First-principles data

Within DFT (PBEsol), Ge8 S3 Se3 Sn2 Te4 (Amm2) is found to have a conventional cell volume of 964.6 Å³ and a number of formula units Z of 2.
Sn4 Zr5 (P63/mcm) was studied in DFT-LDA, where its unit cell volume equals 380.0 Å³ and its number of formula units Z equals 2.
Within r2SCAN meta-GGA, HoNiSb (F-43m) is found to have a unit cell volume (Z = 4) of 253.9 Å³.
Within PET-OMat-S (machine-learned potential), C2 Ge1 S1 Zr4 (P-6m2) is found to have a cell volume V of 128.8 Å³, a number of formula units Z of 1 and a volume per atom of 16.10 Å³.
Within PET-MAD-S 1.6 (machine-learned potential), Al1 Mo5 (P2/m) is found to have a unit cell volume (Z = 1) of 92.70 Å³.
Within DFT (PBEsol), alpha-protactinium metal is found to have a unit cell volume (2 atoms) of 46.85 Å³.
Fe2P (P-62m) was studied in OFR2, where its cell volume V equals 97.56 Å³, its number of formula units Z equals 3 and its volume per atom equals 10.84 Å³.
Mo1 V3 W3 (P-1) was studied in MACE-MPA-0 (machine-learned potential), where its unit cell volume (14 atoms) equals 210.8 Å³.
Ba2HfS2Se2 (I4/mmm) was studied in r2SCAN+rVV10, where its unit cell volume equals 398.9 Å³, its number of atoms in the cell equals 14 and its volume per atom equals 28.49 Å³.
Within r2SCAN meta-GGA, Ge3 O8 Ti1 (Cmmm) is found to have a cell volume V (24 atoms) of 230.4 Å³.
Ag2 Mg1 Si1 Te4 (I-42m) was studied in r2SCANh, where its conventional cell volume equals 499.2 Å³ and its number of atoms in the cell equals 16.
Be1 Se1 Te1 Zn1 (R3m) was studied in HSE06 hybrid DFT, where its cell volume (hexagonal axes, 12 atoms) equals 272.3 Å³ and its volume per atom equals 22.69 Å³.